DFT results

AuRh3Zr2 (space group P-3m1, #164) by r2SCAN -> hull distance 0.0 meV per atom, cohesive energy 6.00 eV per atom, electronic density of states at the Fermi level N(EF) 0.32 per eV per atom, γ_band 4.62 mJ/(mol K²), ρ 11.47 g/cm³, ΔEf with SOC -0.821 eV per atom
Ag4SF3 (space group P2/c, #13) by r2SCAN -> hull distance 39 meV per atom, cohesive energy 3.03 eV per atom, electronic density of states at the Fermi level N(EF) 0.45 per eV per atom, γ_band 8.48 mJ/(mol K²), ρ 7.10 g/cm³
AlZnSc2 (space group Fm-3m, #225) by r2SCAN -> hull distance 0.0 meV per atom, cohesive energy 3.73 eV per atom, electronic density of states at the Fermi level N(EF) 0.60 per eV per atom, γ_band 5.64 mJ/(mol K²), ρ 4.00 g/cm³
AgPd3Sb (space group P21/m, #11) by r2SCAN -> hull distance 58 meV per atom, cohesive energy 3.83 eV per atom, electronic density of states at the Fermi level N(EF) 0.34 per eV per atom, γ_band 3.95 mJ/(mol K²), ρ 10.98 g/cm³, ΔEf with SOC -0.285 eV per atom